Calculated properties

Crystal	Symmetry	Method	Calculated VBM–CBM gap [eV]
monoclinic AsNpTe	P2₁/m, No. 11	r2SCAN meta-GGA	0.00